PBE gives RbCs₃Cl₄ (No. 65) a cell volume of 571.2 Å³, a number of formula units Z of 2 and a volume per atom of 35.70 Å³. PBEsol predicts that Ti₂BiKO₆ (No. 123) has a cell volume of 117.6 Å³, a number of formula units Z of 1 and a volume per atom of 11.76 Å³. PBEsol predicts that Ti2HfCN2 (I4/mmm) has a cell volume of 124.2 Å³ and a number of formula units Z of 2. PBE predicts that Sn₂Ge₃ (No. 12) has a cell volume of 573.0 Å³ and a number of atoms in the cell of 20. PBEsol gives Ga₂Zn₂BaN₄ (No. 84) a cell volume (18 atoms) of 232.4 Å³ and a volume per atom of 12.91 Å³. r2SCAN predicts that TiLi₂Br₂Cl₄ (No. 136) has a cell volume of 417.6 Å³ and a number of atoms in the cell of 18. MACE-MPA-0 (machine-learned potential) gives L12 Pt₃Nd a cell volume of 74.97 Å³, a number of atoms in the cell of 4 and a volume per atom of 18.74 Å³. rVV10 gives Cu2HfSe3 (P21/m) a cell volume of 265.0 Å³ and a number of atoms in the cell of 12. r2SCAN predicts that TaInF₆ (No. 225) has a cell volume (32 atoms) of 821.8 Å³ and a volume per atom of 25.68 Å³. SevenNet-0 (machine-learned potential) gives PbCuY (No. 194) a cell volume (6 atoms) of 136.8 Å³ and a volume per atom of 22.80 Å³. r2SCAN gives Ca3Mn2Cu2Sb4 (P-3m1) a cell volume of 271.3 Å³, a number of formula units Z of 1 and a volume per atom of 24.66 Å³. MACE-MPA-0 (machine-learned potential) predicts that PbSrS₂O₈ (No. 164) has a cell volume of 200.3 Å³ and a number of formula units Z of 1. PBE predicts that AlCuAg₂ (No. 25) has a cell volume of 125.4 Å³ and a number of formula units Z of 2. PBEsol predicts that LiRuSc2 (Fm-3m) has a cell volume of 269.1 Å³ and a number of atoms in the cell of 16. HSE06 predicts that Mo₅Ta (No. 65) has a cell volume of 189.5 Å³, a number of atoms in the cell of 12 and a volume per atom of 15.79 Å³. LDA gives ZrIrSn (P-62c) a cell volume (18 atoms) of 331.4 Å³ and a volume per atom of 18.41 Å³. MACE-MPA-0 (machine-learned potential) gives ZnMgO₂ (No. 40) a cell volume (32 atoms) of 410.0 Å³. r2SCAN gives ZnMg₂O₃ (No. 164) a cell volume (Z = 1) of 56.61 Å³ and a volume per atom of 9.436 Å³. r2SCAN+rVV10 predicts that In2Te5O13 (P-1) has a cell volume of 574.0 Å³, a number of formula units Z of 2 and a volume per atom of 14.35 Å³. PBEsol predicts that Ir3Ge (Fm-3m) has a cell volume of 232.7 Å³ and a number of atoms in the cell of 16. PBEsol gives Pb₄Sb₂S (No. 139) a cell volume of 454.7 Å³, a number of formula units Z of 2 and a volume per atom of 32.48 Å³. r2SCAN gives SnZr₂O₆ (No. 136) a cell volume of 227.5 Å³ and a number of atoms in the cell of 18. PET-OMAD-S (machine-learned potential) predicts that Pb3Ge5 (Pm) has a cell volume of 225.9 Å³ and a number of atoms in the cell of 8. r2SCAN+rVV10 gives RbNiSe₂H (No. 62) a cell volume of 484.0 Å³, a number of atoms in the cell of 20 and a volume per atom of 24.20 Å³.